Computed values

NbO in Pm3̄m; r2SCAN meta-GGA; scattering efficiency of the strongest Raman line: 0 ×10⁻⁹ per cm per sr; Raman efficiency (total): 0 ×10⁻⁹ per cm per sr
NaCl-type HgTe; r2SCAN+rVV10; scattering efficiency of the strongest Raman line: 0 ×10⁻⁹ per cm per sr; Raman efficiency (total): 0 ×10⁻⁹ per cm per sr